Calculated properties

Calculations on AgHg2BS4 (Pmn21, orthorhombic) with GW (G0W0@r2SCAN) yield a theoretical Eg of 1.64 eV. With HSE06 hybrid DFT, we obtain for SiC3N4 (Pm) a theoretical Eg of 2.64 eV. Calculations on Ni5Ta4O15 (P-3, trigonal) with HSE06 hybrid DFT yield a theoretical Eg of 4.43 eV. Calculations on Al3P2As (I-4m2, tetragonal) (under biaxial strain of +1.5% in the (001) plane) with r2SCAN meta-GGA yield a theoretical Eg of 1.71 eV. Calculations on AlRuIrO6 (P-31c, trigonal) with HSE06 hybrid DFT yield a theoretical Eg of 0.59 eV. With GW (G0W0@HSE06), we obtain for InGa2BP4 (R3m, rhombohedral) (under biaxial strain of +0.5% in the (0001) plane) a theoretical Eg of 1.07 eV. With HSE06 hybrid DFT, we obtain for La2AuAlTe5 (Cmc21, orthorhombic) a theoretical Eg of 0.89 eV. Calculations on Mg2SiSe4 (I-4) with HSE06 hybrid DFT yield a theoretical Eg of 3.24 eV. Calculations on CoReO4 (Cmmm, orthorhombic) with HSE06 hybrid DFT yield a theoretical Eg of 2.00 eV. Calculations on Rb2CdBr4 (P21/m, monoclinic) with r2SCAN+rVV10 yield a theoretical Eg of 3.69 eV. With evGW@r2SCAN, we obtain for Bi4As2Se3S (Cm, monoclinic) (remark: doubtful: the step to a band edge, which was taken from another method's bands, may not hold here) a theoretical Eg of 0.61 eV. With DFT (PBEsol), we obtain for AgCu2PS4 (I-42m, tetragonal) a theoretical Eg of 1.26 eV.